Simulation summary

| Formula | Symmetry | Theory | Remark | Magnetic moment per formula unit [μB] |
|---|---|---|---|---|
| SnNiMn₅Ge | Amm2 | BLYP | another spin order may be lower | 8.91 |
| CuCo₅Ge₃ | P6₃/mcm | DFT (r2SCAN) | - | 1.10 |
| tungsten diselenide | P6₃/mmc | DFT (PBE) | - | 0.00 |
| ZnLuPO | R3̄m | r2SCAN+rVV10 | - | 0.00 |
| Cu₂MgO₄ | Fd3̄m | DFT (r2SCAN) | - | 4.00 |
| VGaCuO₅ | Pnma | r2SCAN+U | - | 0.00 |
| LaCuO(BO3) | P-6 | DFT (r2SCAN) | - | 0.00 |
| Zn2Sn2AsP3 | C2 | hybrid DFT (HSE06) | - | 0.00 |
| Co₁₀MoTa | R3̄ | r2SCAN-L | another spin order may be lower | 11.36 |
| dihafnium nitride | P4₂/mnm | r2SCAN+rVV10 | - | 0.00 |
| WBa₂PN₅ | Pm | DFT (r2SCAN) | - | 0.00 |
| Mg9N2Te6 | Fm-3m | r2SCAN+rVV10 | - | 0.00 |
| CuPt-ordered GaInSb₂ | - | HSEsol | - | 0.00 |
| rock-salt uranium antimonide | - | HISS | another spin order may be lower | 3.00 |
| CaKSb | P6₃/mmc | r2SCAN+rVV10 | - | 0.00 |
| V4O7 | P-1 | vdW-DF-cx | - | 6.00 |
| NiIrSr₂O₆ | I4/m | r2SCAN+rVV10 | other calculations of this phase find no net moment | 5.00 |
| MgCs₂Te₂ | Ibam | r2SCAN+rVV10 | - | 0.00 |
| Ta4CN | C2/m | DFT (PBEsol) | - | 0.00 |
| Cu₄Rh₃ | I4/mmm | DFT (r2SCAN) | - | 0.00 |
| Ga₅PtBa₅ | P6̄m2 | DFT (r2SCAN) | - | 0.71 |
| Cu2ZrBr3Cl3 | P3 | DFT (r2SCAN) | - | 0.00 |
| Cr₂PBi | P6̄m2 | DFT (PBE) | another spin order may be lower | 5.94 |
| AgCd3Cl8 | C2/m | r2SCAN+rVV10 | - | 0.00 |